Computed values

According to r2SCAN+rVV10 with HSE06 band edges, interstitial As in InAsS3 in Pnma (in the growth that favours it most) has a defect formation energy at the valence band maximum (q = +3) of -2.29 eV, a defect formation energy at the valence band maximum (q = +2) of -0.85 eV and a defect formation energy at the valence band maximum (q = +1) of 0.59 eV.
According to r2SCAN with HSE06 band edges, an aluminum-for-silicon substitution (Al_Si) in BeSiAsP in I212121 (optimal growth conditions for forming the defect) has a defect formation energy at the valence band maximum (q = 0) of 0.99 eV and a defect formation energy at the valence band maximum (q = -1) of 1.05 eV.
According to r2SCAN+rVV10 with HSE06 band edges, the silver self-interstitial (Ag_i) in AgIn5Se8 in P-42m (optimal growth conditions for forming the defect) has a defect formation energy at the valence band maximum (q = +2) of -0.43 eV, a defect formation energy at the valence band maximum (q = +1) of -0.81 eV and a defect formation energy at the valence band maximum (q = 0) of 0.36 eV.
At the r2SCAN with HSE06 band edges level, a lead-for-carbon substitution (Pb_C) in 4H-silicon carbide in P63mc (growth environment in which the defect forms most readily, lattice site 2b (1/3, 2/3, 0.44)) shows a defect formation energy at the valence band maximum (q = -2) of 16.45 eV.
According to r2SCAN with HSE06 band edges, N on O's site in AgBO2 in Cc (site 4a at 0.08 0.04 0.29, in equilibrium with the phases into which the crystal would decompose) (remark: further charges may be stable) has a defect formation energy at the valence band maximum (q = 0) of 4.56 eV and a defect formation energy at the valence band maximum (q = -1) of 5.79 eV.
At the r2SCAN with HSE06 band edges level, a fluorine-for-oxygen substitution (F_O) in tristrontium tungstate (Sr3WO6) in R-3 (at (0.03, 0.18, 0.41), Wyckoff 18f, defect E_form minimized over allowed chemical potentials) (remark: further charges may be stable) shows a defect formation energy at the valence band maximum (q = +1) of -2.88 eV and a defect formation energy at the valence band maximum (q = 0) of 0.71 eV.
At the r2SCAN+rVV10 with HSE06 band edges level, I on Te's site in InTe in R3m (site 3a at 0 0 0.49, in the growth that favours it most) shows a defect formation energy at the valence band maximum (q = +1) of 0.38 eV, a defect formation energy at the valence band maximum (q = 0) of 1.19 eV and a defect formation energy at the valence band maximum (q = -1) of 1.73 eV.
At the r2SCAN with HSE06 band edges level, the copper vacancy (V_Cu) in CuScHfS4 in Imma (optimal growth conditions for forming the defect) shows a defect formation energy at the valence band maximum (q = 0) of 0.73 eV and a defect formation energy at the valence band maximum (q = -1) of 0.74 eV.
According to r2SCAN with HSE06 band edges, Li on Mg's site in KMgP3O9 in P-6c2 (in the growth that favours it most) (remark: further charges may be stable) has a defect formation energy at the valence band maximum (q = 0) of 1.35 eV and a defect formation energy at the valence band maximum (q = -1) of 3.21 eV.
At the r2SCAN with HSE06 band edges level, a zirconium-for-indium substitution (Zr_In) in rh-indium(III) oxide (optimal growth conditions for forming the defect) (remark: Its formation energy is below zero at every Fermi level, so either the crystal takes up this defect in bulk, or a competing phase that would limit it isn't listed) shows a defect formation energy at the valence band maximum (q = +1) of -2.91 eV and a defect formation energy at the valence band maximum (q = 0) of -0.19 eV.
At the r2SCAN+rVV10 with HSE06 band edges level, the magnesium self-interstitial (Mg_i) in ordered MgTe0.5Se0.5 in P3m1 (optimal growth conditions for forming the defect) (remark: further charges may be stable) shows a defect formation energy at the valence band maximum (q = +2) of -2.11 eV.
According to r2SCAN+rVV10 with HSE06 band edges, the selenium vacancy (V_Se) in In2GeSe in I-42d (optimal growth conditions for forming the defect) has a defect formation energy at the valence band maximum (q = +2) of 1.08 eV, a defect formation energy at the valence band maximum (q = 0) of 1.52 eV, a defect formation energy at the valence band maximum (q = -1) of 2.59 eV and a defect formation energy at the valence band maximum (q = -2) of 3.09 eV.
At the r2SCAN with HSE06 band edges level, an arsenic-for-germanium substitution (As_Ge) in Ge7Si25 in P1 (Wyckoff position 1a at (1.0, 0.99, 0.25), chemical potentials most favourable to the defect) shows a defect formation energy at the valence band maximum (q = +1) of -0.13 eV and a defect formation energy at the valence band maximum (q = 0) of 0.90 eV.
At the r2SCAN with HSE06 band edges level, the oxygen vacancy (V_O) in La3CoWO6S3 in P63/m (optimal growth conditions for forming the defect) (remark: further charges may be stable) shows a defect formation energy at the valence band maximum (q = +2) of -1.21 eV.
According to r2SCAN with HSE06 band edges, a tin-on-nitrogen antisite (Sn_N) in tin(II) oxide carbodiimide (Sn2O(CN2)) in Pccn (in equilibrium with the host's decomposition products) has a defect formation energy at the valence band maximum (q = +3) of 1.52 eV, a defect formation energy at the valence band maximum (q = +2) of 2.33 eV, a defect formation energy at the valence band maximum (q = +1) of 2.69 eV, a defect formation energy at the valence band maximum (q = 0) of 3.79 eV and a defect formation energy at the valence band maximum (q = -1) of 4.89 eV.
According to r2SCAN with HSE06 band edges, a silicon-on-germanium antisite (Si_Ge) in Zn2GeSiN4 in P21 (in equilibrium with the host's decomposition products) has a defect formation energy at the valence band maximum (q = 0) of -0.10 eV.
According to r2SCAN with HSE06 band edges, the oxygen vacancy (V_O) in Al2Si2O7 in C2/m (2c position, (x, y, z) = (0, 0, 0.5), growth chemical potentials minimizing the defect's E_form) (remark: further charges may be stable; The perfect crystal gains by a distortion that a defect or a carrier set off in another calculation, so it is probably unstable at 0 K, and these numbers are for the undistorted form; Its formation energy is below zero at every Fermi level, so either the crystal takes up this defect in bulk, or a competing phase that would limit it isn't listed) has a defect formation energy at the valence band maximum (q = +2) of -8.07 eV, a defect formation energy at the valence band maximum (q = +1) of -3.23 eV and a defect formation energy at the valence band maximum (q = 0) of -0.28 eV.
According to r2SCAN with HSE06 band edges, the oxygen self-interstitial (O_i) in baddeleyite-type titania in P21/c (optimal growth conditions for forming the defect) has a defect formation energy at the valence band maximum (q = +2) of 1.38 eV, a defect formation energy at the valence band maximum (q = +1) of 2.23 eV, a defect formation energy at the valence band maximum (q = 0) of 3.50 eV, a defect formation energy at the valence band maximum (q = -1) of 6.01 eV and a defect formation energy at the valence band maximum (q = -2) of 7.75 eV.
According to r2SCAN with HSE06 band edges, an aluminum-for-zinc substitution (Al_Zn) in ilmenite zinc metastannate (optimal growth conditions for forming the defect) (remark: further charges may be stable) has a defect formation energy at the valence band maximum (q = +1) of -2.50 eV and a defect formation energy at the valence band maximum (q = 0) of 0.84 eV.
At the r2SCAN+rVV10 with HSE06 band edges level, a germanium-on-sulfur antisite (Ge_S) in PdGeS3 in C2/m (most favourable growth environment for this defect, position 4i, (x, y, z) = (0.42, 0, 0.71)) (remark: further charges may be stable) shows a defect formation energy at the valence band maximum (q = +2) of 1.10 eV, a defect formation energy at the valence band maximum (q = +1) of 1.72 eV, a defect formation energy at the valence band maximum (q = 0) of 2.42 eV, a defect formation energy at the valence band maximum (q = -1) of 4.07 eV and a defect formation energy at the valence band maximum (q = -2) of 5.96 eV.
According to r2SCAN with HSE06 band edges, a lithium-for-magnesium substitution (Li_Mg) in antiperovskite Mg3BiN (optimal growth conditions for forming the defect) has a defect formation energy at the valence band maximum (q = 0) of 1.17 eV and a defect formation energy at the valence band maximum (q = -1) of 1.18 eV.
According to r2SCAN with HSE06 band edges, the magnesium vacancy (V_Mg) in MgCd2ZnO4 in Imma (optimal growth conditions for forming the defect) has a defect formation energy at the valence band maximum (q = +2) of 3.39 eV, a defect formation energy at the valence band maximum (q = -1) of 4.41 eV and a defect formation energy at the valence band maximum (q = -2) of 4.76 eV.
According to r2SCAN with HSE06 band edges, a chlorine-for-oxygen substitution (Cl_O) in Nb2O2(SO4)3 in Pna21 (Wyckoff position 4a at (0.12, 0.65, 0.23), chemical potentials most favourable to the defect) (remark: further charges may be stable) has a defect formation energy at the valence band maximum (q = +1) of -2.11 eV and a defect formation energy at the valence band maximum (q = 0) of 1.36 eV.
According to r2SCAN+rVV10 with HSE06 band edges, a tellurium-on-mercury antisite (Te_Hg) in ordered Hg0.25Cd0.75Te in P-43m (optimal growth conditions for forming the defect) has a defect formation energy at the valence band maximum (q = +2) of 1.01 eV, a defect formation energy at the valence band maximum (q = +1) of 1.15 eV, a defect formation energy at the valence band maximum (q = 0) of 1.51 eV, a defect formation energy at the valence band maximum (q = -1) of 2.68 eV and a defect formation energy at the valence band maximum (q = -2) of 3.88 eV.